PBEsol gives SiS2 in P3221 (remark: doubtful) a hole effective mass (harmonic mean over directions) of 2.930 m₀.
PBE predicts that AlScYN$_{3}$ in P3m1 has a hole effective mass (harmonic mean over directions) of 0.429 m₀.
r²SCAN gives Li8TeO3 in Pm-3m (remark: doubtful) a hole effective mass (harmonic mean over directions) of 1.083 m₀.
PBEsol predicts that KAs4O6Br in P6/mmm (on the lattice of KAs4O6Cl) has a hole effective mass (harmonic mean over directions) of 0.996 m₀.